DFT (r2SCAN) gives rhombohedral Sc2PtZn16 (R3m) an E_hull of 14 meV per atom, a crystal binding energy relative to isolated atoms of 2.24 eV atom⁻¹, a DOS(EF) of 0.33 per eV per atom, an unrenormalised electronic heat capacity coefficient of 15.0 mJ/(mol K²), a density of 7.80 g cm⁻³ and a formation energy per atom including spin-orbit coupling of -0.275 eV atom⁻¹.
r²SCAN+rVV10 gives cubic BaMn4Sb12 (Im-3) an E_hull of 55 meV per atom, a crystal binding energy relative to isolated atoms of 3.14 eV atom⁻¹, a DOS(EF) of 0.49 per eV per atom, an unrenormalised electronic heat capacity coefficient of 19.5 mJ/(mol K²), a density of 6.84 g cm⁻³ and a formation energy per atom including spin-orbit coupling of -0.224 eV atom⁻¹.
r²SCAN+rVV10 gives monoclinic RbAl2Br8 (C2/m) an E_hull of 82 meV per atom, a crystal binding energy relative to isolated atoms of 3.07 eV atom⁻¹, a DOS(EF) of 0.29 per eV per atom, an unrenormalised electronic heat capacity coefficient of 7.6 mJ/(mol K²) and a density of 3.47 g cm⁻³.
DFT (r2SCAN) gives YZrGa4 (I-4m2) an E_hull of 70 meV per atom, a crystal binding energy relative to isolated atoms of 4.17 eV atom⁻¹, a DOS(EF) of 0.24 per eV per atom, an unrenormalised electronic heat capacity coefficient of 3.42 mJ/(mol K²) and a density of 6.57 g cm⁻³.
DFT (r2SCAN) gives tetragonal Ca5MgCu (P4/mmm) an E_hull of 91 meV per atom, a crystal binding energy relative to isolated atoms of 2.26 eV atom⁻¹, a DOS(EF) of 0.96 per eV per atom, an unrenormalised electronic heat capacity coefficient of 15.89 mJ/(mol K²) and a density of 2.04 g cm⁻³.
DFT (r2SCAN) gives orthorhombic ScTa2Ru2 (Cmcm) an E_hull of 66 meV per atom, a crystal binding energy relative to isolated atoms of 6.99 eV atom⁻¹, a DOS(EF) of 0.35 per eV per atom, an unrenormalised electronic heat capacity coefficient of 4.15 mJ/(mol K²), a density of 12.31 g cm⁻³ and a formation energy per atom including spin-orbit coupling of -0.486 eV atom⁻¹.
DFT (r2SCAN) gives orthorhombic SrCuSn2 (Cmcm) an E_hull of 0.0 meV per atom, a crystal binding energy relative to isolated atoms of 3.52 eV atom⁻¹, a DOS(EF) of 0.33 per eV per atom, an unrenormalised electronic heat capacity coefficient of 3.12 mJ/(mol K²), a density of 6.33 g cm⁻³ and a formation energy per atom including spin-orbit coupling of -0.467 eV atom⁻¹.
DFT (r2SCAN) gives orthorhombic HoPd2Si (Pnma) an E_hull of 0.0 meV per atom, a DOS(EF) of 0.33 per eV per atom, an unrenormalised electronic heat capacity coefficient of 3.08 mJ/(mol K²) and a density of 9.75 g cm⁻³.